Computed values

Rb2Pb3I8 [C2/m] was studied in r2SCAN+rVV10, where its convex hull distance ΔE_hull equals 42 meV per atom, its cohesive energy equals 2.75 eV/atom, its density equals 4.77 g/cm3 and its formation enthalpy with spin-orbit coupling equals -0.947 eV/atom.

Within DFT-r2SCAN, CrI₂O₁₀Th [P2₁2₁2₁, No. 19] is found to have a convex hull distance ΔE_hull of 0.0 meV per atom, a cohesive energy of 4.46 eV/atom, a density of 5.51 g/cm3 and a formation enthalpy with spin-orbit coupling of -1.565 eV/atom.